formula & space group & case & theory & surface energy [J/m2] \\
\hline
VOs (110) & No. 221 & - & r2SCAN & 2.88 \\
KBe2B3O7 & C2/c & (11-2) surface, ending in KBeO over Be & r2SCAN & 0.61 \\